We ran PBE on HgSeTeZn (R3m) and found that its unit cell volume (hexagonal axes) is 360.0 Å³ and its number of atoms in the cell is 12.
When ClHfO (Pmmn) is calculated with r²SCAN+rVV10, the cell volume (6 atoms) is 108.9 Å³.
We ran PBEsol on Al4O12ScY3 (Pm) and found that its volume of the unit cell is 198.7 Å³ and its number of formula units Z is 1.
When aluminum telluride (I4_1md) is calculated with mBEEF, the unit-cell volume (Z = 4) is 731.5 Å³.
When Mg2SrY (P4/mmm) is calculated with r2SCAN, the unit cell volume is 127.8 Å³ and the number of atoms in the cell is 4.
We ran r2SCAN on Ca2Ga12Ir (P4/mmm) and found that its volume of the conventional unit cell (15 atoms) is 288.0 Å³.
We ran HSEsol on indium oxychloride (P2_13) and found that its cell volume is 190.4 Å³ and its number of formula units Z is 4.
We ran r2SCAN on Cd3Sc (P6_3/mmc) and found that its unit cell volume (8 atoms) is 168.7 Å³.